When AgPt2 (No. 164) is calculated with MACE-MPA-0 (machine-learned potential), the cell volume V is 48.68 Å³ and the number of atoms in the cell is 3.
We ran r2SCAN+rVV10 on K2RbAs7 (No. 2) and found that its conventional cell volume (20 atoms) is 644.8 Å³.
When B3P2Sb (No. 44) is calculated with PBEsol, the unit-cell volume is 160.3 Å³, the number of atoms in the cell is 12 and the volume per atom is 13.36 Å³.
When GaScYN3 (No. 156) is calculated with PET-OMat-S (machine-learned potential), the unit cell volume (Z = 1) is 71.94 Å³.